First-principles data

With r2SCAN, we obtain for WNiP2 [P6_3/mmc] a plasma frequency along the a axis of 3.4 eV and a c-axis plasma frequency of 3.6 eV.
Calculations on Zr3I2Br4 [P3m1] with r²SCAN+rVV10 yield a nearest-neighbour Zr–Br distance of 2.76 Å and a nearest-neighbour Zr–I distance of 2.90 Å.
Calculations on Ge15RuTe8Se8 [P1] with r2SCAN yield an enthalpy of formation of -0.06 eV per atom.
With r²SCAN+rVV10, we obtain for Tl2Cd2GaTa3O14 [C2/m] an enthalpy of formation of -2.19 eV per atom.
Calculations on Na3MnRh3S8 [R-3m] with r²SCAN shifted to the HSE06 gap yield a refractive index for 589 nm light polarised normal to the c axis of 4.11 and a refractive index nc at 589 nm of 2.83.
Calculations on Ti_i migration in HfSiO4 (hafnium orthosilicate) (zircon-type, +2 charge state, unpaired electrons: 2) with r2SCAN (remark: this method missed its lab check) yield a migration energy along the [0 0 1] direction of 0.29 eV.
Calculations on Cs2Sc2PaS6 [C2/m] with r²SCAN+rVV10 yield a theoretical Eg of 0.28 eV.
Calculations on CaGaP [Pnma] with r2SCAN yield a compression modulus of 58 GPa.